{"formula": "ScTi₂B₆", "sg": "P6/mmm, #191", "xc": "SevenNet-l3i5 (machine-learned potential)", "volume [Å³ per atom]": 9.0}
{"formula": "Na₅NpO₄", "sg": "C2/m, #12", "xc": "r²SCAN", "volume [Å³ per atom]": 16.9}